DFT results

DFT-PBE predicts that GeO2 (C222_1, no. 20) has a unit-cell volume of 407.2 Å³ and a number of atoms in the cell of 24.
DFT (r2SCAN) predicts that SrCaO2 (I41/amd) has a unit cell volume of 249.9 Å³ and a number of formula units Z of 4.
PET-OMat-S (machine-learned potential) gives NbCuTe2 (P2_1/m, no. 11) a volume of the unit cell (Z = 2) of 183.0 Å³ and a volume per atom of 22.88 Å³.
r2SCAN+rVV10 predicts that LiGeBO4 (I-4, no. 82) has a cell volume (Z = 2) of 138.0 Å³ and a volume per atom of 9.860 Å³.
DFT-PBEsol predicts that Zr2CN (P4/mmm) has a volume of the conventional unit cell (4 atoms) of 49.03 Å³.
DFT (r2SCAN) gives CsAgF5 (P2_1, no. 4) a unit cell volume of 254.5 Å³, a number of atoms in the cell of 14 and a volume per atom of 18.18 Å³.
optB88-vdW gives rock-salt CdTe (Fm-3m) a volume of the unit cell (Z = 4) of 232.7 Å³.
hybrid DFT (HSE06) gives MnCu2SnTe3Se (Cm) a unit-cell volume of 453.7 Å³, a number of formula units Z of 2 and a volume per atom of 28.36 Å³.
DFT-PBEsol gives Ti3Re8Al (P3m1, no. 156) a unit-cell volume of 189.9 Å³ and a number of atoms in the cell of 12.
r2SCAN+rVV10 gives SrLu2S4 (Pnma, no. 62) a unit cell volume (28 atoms) of 651.3 Å³ and a volume per atom of 23.26 Å³.
DFT (r2SCAN) predicts that TiNi6Zn (P4/mmm) has a cell volume V (Z = 1) of 89.52 Å³.
DFT-PBE gives CsK3Cd4Sb4 (P2/m) (remark: doubtful) a cell volume V of 452.5 Å³ and a number of formula units Z of 1.
hybrid DFT (HSE06) predicts that HfV3P2 (I4mm, no. 107) has a cell volume of 165.6 Å³ and a number of formula units Z of 2.
DFT-PBE predicts that TaAl3 (Imm2, no. 44) has a cell volume V of 131.3 Å³ and a number of atoms in the cell of 8.
DFT-PBEsol gives Cd4Zn2S3Se3 (C2/m, no. 12) a volume of the unit cell of 475.6 Å³ and a number of formula units Z of 2.
vdW-DF3-opt2 gives Hf2ZrRh (P4/mmm) a unit cell volume (4 atoms) of 77.35 Å³.